At the r2SCAN level, lanthanum ruthenium rhodium phosphide (La2RuRh3P4) (No. 115) shows a K_0 of 161 GPa. According to r2SCAN, barium gold germanide (BaAu5Ge2) (No. 71) has a volume-specific absorption cross-section σ_abs/V of a small sphere in H₂O (400–700 nm) of 18 μm²/μm³ and a volume-specific absorption cross-section σ_abs/V of a small sphere in H₂O (700–1350 nm) of 6.3 μm²/μm³. At the r²SCAN with HSE06 band edges level, Cl incorporated on the O sublattice (Cl(O)) in calcium bismuth oxide (CaBi2O4) (No. 12) (site 4i at 0.37 0 0.04) (remark: further charges may be stable) shows a full width at half maximum of the emission band at 300 K for hole capture at charge 0 of 0.66 eV. According to r2SCAN, a self-trapped electron in Zn3(AsO4)2 (P21/c) (remark: no self-trapped carrier was found) has an energy gain of the trapped state over the delocalized state of 0.00 eV. At the r2SCAN level, barium terbium palladium oxide (BaTb2PdO5) (No. 127) (at 600 K) shows a lattice thermal conductivity of 1.9 W m⁻¹ K⁻¹, an isotope-pure lattice thermal conductivity (LTC) of 1.9 W m⁻¹ K⁻¹, a lattice thermal conductivity of a polycrystal with 100 nm grains of 1.7 W m⁻¹ K⁻¹, a phonon thermal diffusivity of 0.67 mm²/s, a constant-volume heat capacity of 2.82 MJ/(m³ K) and an anharmonic phonon line width in % of frequency (heat-capacity-weighted average) of 6.7. At the r²SCAN+U+rVV10 level, the (01-1) surface of MnSeO4·5H2O (P-1) (ending in H (out of OH2) over H, O, OH (out of O2H), H, O (out of O2H), O, SeH2, OH (out of OH2) and H) shows an E − E_VBM of occupied surface states of 0.16 eV and a half the trace of the surface stress tensor (tensile positive) of 0.1 N/m. At the PBEsol level, bismuth titanium fluoride (BiTiF6) (No. 148) shows an electronic DOS in a window of about ±0.2 eV centered on the Fermi energy of 0.844 states/eV per atom, a spin polarization near E_F of 99.99 % and a largest atomic spin magnetic moment of 0.858 μB. At the r2SCAN level, PuSi2 (I41/amd) shows a volume-specific absorption cross-section σ_abs/V of a small sphere in H₂O (400–700 nm) of 14 μm²/μm³ and a volume-specific absorption cross-section σ_abs/V of a small sphere in H₂O (700–1350 nm) of 3.8 μm²/μm³.